DFT results

compound  functional  remark  film's out-of-plane static permittivity
cubic La2O3 (110) grown on Pt (110)  r²SCAN+rVV10  this method missed its lab check  16.7